First-principles data

* Ca3Ni6GaB2 (R-3m): DFT-r2SCAN colour CIELAB (L*) 76, colour CIELAB (a*) 2, colour CIELAB (b*) 5, colour CIELAB (C*) 5
* orthorhombic Ca₂InGa₂ (Cmmm, orthorhombic): DFT-r2SCAN colour CIELAB (L*) 83, colour CIELAB (a*) -2, colour CIELAB (b*) 10, colour CIELAB (C*) 10